DFT results

Within Meep, on r²SCAN with the gap of HSE06, Cl2 H1 P5 Pt5 S5 in Cc (gap: HSE06, wavelength: 248, period: 100, width: 30, height: 180) is found to have a wire-grid extinction ratio at 248 nm of 59.1 dB and a wire-grid transmittance at 248 nm of 34 %.
actinium mercury oxide (AcHg2O) in P21/m (gap: HSE06, wavelength: 248, period: 100, width: 30, height: 150) was studied in an index that was given by hand (remark: with an index that was given by hand), where its wire-grid extinction ratio at 248 nm equals 16.5 dB, its wire-grid transmittance at 248 nm equals 41 %, its film's refractive index n at 248 nm equals 1.54 and its film's extinction coefficient k at 248 nm equals 1.46.
Ag1 Ca1 La1 S2 Se1 in Pnma (gap: HSE06, wavelength: 248, period: 100, width: 27, height: 150) was studied in Meep, on r²SCAN with the gap of HSE06, where its wire-grid extinction ratio at 248 nm equals 49.5 dB and its wire-grid transmittance at 248 nm equals 50 %.
nickel zinc boride (Ni3ZnB2) in C2/m was studied in Meep, on r²SCAN, where its wire-grid extinction ratio at 248 nm equals 31.8 dB and its wire-grid transmittance at 248 nm equals 44 %.